Simulation summary

We ran r2SCAN meta-GGA on Fe<sub>2</sub>MnNb<sub>3</sub> (No. 123) (remark: another spin order may be lower) and found that its magnetic moment is 2.20 μB per formula unit.
When PuSrBaN<sub>3</sub> (No. 15) is calculated with r2SCAN meta-GGA, the magnetic moment is 3.0 μB per formula unit.
When Na<sub>11</sub>LiP<sub>4</sub>O<sub>16</sub> (No. 114) is calculated with r2SCAN meta-GGA, the magnetic moment is 0.00 μB per formula unit.
We ran HSE06 hybrid DFT on KVF2Cl2 (P4/mmm) (remark: another spin order may be lower) and found that its magnetic moment is 2.00 μB per formula unit.
When MnZn4Ga8 (Immm) is calculated with DFT (PBEsol) (remark: another spin order may be lower), the magnetic moment is 1.79 μB per formula unit.
We ran DFT (PBEsol) on L21 TiMnCo<sub>2</sub> and found that its magnetic moment is 4.87 μB per formula unit.
When Sn<sub>3</sub>Zr<sub>5</sub>O (No. 193) is calculated with DFT (PBEsol), the magnetic moment is 0.00 μB per formula unit.
We ran r2SCAN meta-GGA on Bi<sub>2</sub>La<sub>4</sub>Te (No. 139) (remark: the magnetic order is undecided) and found that its magnetic moment is 0.30 μB per formula unit.
When ZrMgLa<sub>2</sub>O<sub>6</sub> (No. 12) is calculated with r2SCAN meta-GGA, the magnetic moment is 0.00 μB per formula unit.
We ran r2SCAN meta-GGA on IrCs<sub>20</sub>As<sub>3</sub>S<sub>16</sub>F<sub>8</sub> (No. 5) and found that its magnetic moment is 0.00 μB per formula unit.
When Sr<sub>6</sub>YGaB<sub>6</sub>O<sub>18</sub> (No. 148) is calculated with r²SCANh, the magnetic moment is 0.00 μB per formula unit.
We ran r²SCAN+rVV10 on Rh<sub>7</sub>Sr<sub>2</sub>P<sub>6</sub> (No. 113) and found that its magnetic moment is 0.00 μB per formula unit.
When Co<sub>5</sub>Nb (No. 65) is calculated with DFT (PBEsol), the magnetic moment is 4.65 μB per formula unit.
When HfSi<sub>17</sub>N<sub>24</sub> (No. 6) is calculated with r2SCAN meta-GGA, the magnetic moment is 0.00 μB per formula unit.
We ran r²SCAN+rVV10 on YMn4Ni2Ge2 (I4/mmm) and found that its magnetic moment is 16.87 μB per formula unit.
We ran r²SCAN+U on CrMoO4Cl (C2/m) and found that its magnetic moment is 0.00 μB per formula unit.
We ran r²SCAN+U on Na2Mn3O6 (C2/m) (remark: the magnetic order is undecided) and found that its magnetic moment is 0.00 μB per formula unit.
We ran HSE06 hybrid DFT on Mn<sub>3</sub>P (No. 63) (remark: not the ground state) and found that its magnetic moment is 10.83 μB per formula unit.
We ran r²SCANh on Nb<sub>3</sub>Hf<sub>4</sub>Lu<sub>3</sub>O<sub>20</sub> (No. 15) and found that its magnetic moment is 0.00 μB per formula unit.
We ran r²SCAN+rVV10 on aluminium oxychloride (No. 29) and found that its magnetic moment is 0.00 μB per formula unit.
When monoclinic Bi₇AlSi₈O₂₈ (C2) is calculated with B3LYP, the magnetic moment is 0.00 μB per formula unit.
When Fe<sub>2</sub>MnGeH (No. 123) is calculated with r2SCAN meta-GGA, the magnetic moment is 7.86 μB per formula unit.
When KBiHfS4 (Pmm2) is calculated with r2SCAN meta-GGA, the magnetic moment is 0.00 μB per formula unit.
We ran PBEsol+SOC on NpFe2 (Fd-3m) (remark: doubtful) and found that its magnetic moment is 0.01 μB per formula unit.
We ran DFT-LDA on cesium hexafluorohafnate (No. 148) and found that its magnetic moment is 0.00 μB per formula unit.
When Sc<sub>5</sub>YN<sub>6</sub> (No. 12) is calculated with r2SCAN meta-GGA, the magnetic moment is 0.00 μB per formula unit.
We ran r2SCAN meta-GGA on YPtBi (F-43m) and found that its magnetic moment is 0.00 μB per formula unit.
When HfVF8 (Cccm) is calculated with r²SCAN+rVV10 (remark: the magnetic order is undecided), the magnetic moment is 1.0 μB per formula unit.
We ran r²SCAN+rVV10 on defect chalcopyrite mercury thiogallate and found that its magnetic moment is 0.00 μB per formula unit.
We ran r²SCAN+rVV10 on ZnRbCl<sub>3</sub> (No. 36) and found that its magnetic moment is 0.00 μB per formula unit.
We ran r2SCAN meta-GGA on Ag<sub>3</sub>Pd (No. 139) and found that its magnetic moment is 0.00 μB per formula unit.
We ran r2SCAN meta-GGA on Ba2InF7 (C2/c) and found that its magnetic moment is 0.00 μB per formula unit.